- InAsF$_6$ (R-3): r2SCAN+rVV10 conventional cell volume (hexagonal axes, 24 atoms) 346.3 Å³, volume per atom 14.43 Å³
- Zr3AlC (Pm-3m): N12 cell volume V (5 atoms) 89.59 Å³
- HfZrBSi (P4/mmm): MACE-MPA-0 (machine-learned potential) volume of the unit cell (4 atoms) 67.42 Å³, volume per atom 16.86 Å³
- cubic barium zirconate (Pm-3m): PET-OMat-S (machine-learned potential) unit cell volume (5 atoms) 75.95 Å³
- NaSrAlH6 (F-43m): PET-OMAD-S+D3(BJ) (machine-learned potential) unit cell volume 370.8 Å³, number of formula units Z 4
- CaReF$_6$ (R-3m): DFT (PBEsol) unit cell volume (hexagonal axes, Z = 3) 302.7 Å³
- Zr6CuP2 (P-62m): DFT (PBEsol) unit cell volume 164.7 Å³, number of atoms in the cell 9, volume per atom 18.30 Å³
- ScCdInO$_4$ (R3m): SevenNet-0 (machine-learned potential) unit-cell volume (hexagonal axes) 298.4 Å³, number of atoms in the cell 21